Calculated properties

We ran r2SCAN+U+rVV10 on K2VO(SeO4)2 (space group P212121) (remark: the magnetic order is undecided) and found that its magnetic moment is 1.00 μB/formula unit.

We ran r2SCAN+D4 on gallium(II) sulfide (space group C2/m, #12) and found that its total magnetization is 0.00 μB per formula unit.

We ran r2SCAN on NiY<sub>2</sub>S (space group Cmcm, #63) and found that its total spin moment is 0.00 μB/formula unit.

When CaRa<sub>2</sub>Br<sub>6</sub> (space group P2<sub>1</sub>/c, #14) is calculated with r2SCAN+rVV10, the magnetic moment is 0.00 μB per formula unit.

When Ta<sub>5</sub>Ge<sub>2</sub>C<sub>3</sub> (space group R-3m, #166) is calculated with PBE, the net moment m per formula unit is 0.00 Bohr magnetons.

When UTeO<sub>6</sub> (space group R-3, #148) is calculated with r2SCAN, the magnetic moment is 0.00 μB per formula unit.

When GaMn<sub>3</sub> (space group P6<sub>3</sub>/mmc, #194) is calculated with WC, the magnetic moment per formula unit is 3.19 μB.

When Fe<sub>5</sub>Li<sub>3</sub>S<sub>8</sub> (space group P-4, #81) is calculated with r2SCAN, the magnetic moment is 3.00 μB per formula unit.

When BeLi<sub>2</sub>Si (space group R-3m, #166) is calculated with PBEsol, the total magnetization is 0.00 μB per formula unit.

We ran r2SCAN on Pt<sub>3</sub>Fe<sub>3</sub>Mn<sub>2</sub> (space group Pmm2, #25) (remark: another spin order may be lower) and found that its total spin moment is 17.22 μB/formula unit.

We ran vdW-DF-C09 on Sr2SbVO6 (space group Pm) (remark: another spin order may be lower) and found that its total magnetic moment per formula unit is 0.73 μB.

We ran r2SCAN+rVV10 on europium(II) phosphate (space group P-3m1, #164) and found that its magnetic moment is 21.00 μB/formula unit.